According to r2SCAN+rVV10, Sr4Se3S (R-3m) has an E above hull of 4 meV per atom, a cohesive energy of the solid of 4.78 eV atom⁻¹ and a crystal density of 4.35 g/cm3.

At the r2SCAN+rVV10 level, triclinic Cs3SnPSe7 (P-1, #2) shows an E above hull of 0.0 meV per atom, a cohesive energy of the solid of 3.22 eV atom⁻¹, a crystal density of 4.36 g/cm3 and a formation enthalpy with spin-orbit coupling of -0.862 eV atom⁻¹. In the lab, Cs3SnPSe7 (P-1) shows a density of 4.297 g/cm³ (triclinic, single crystal, X-ray density).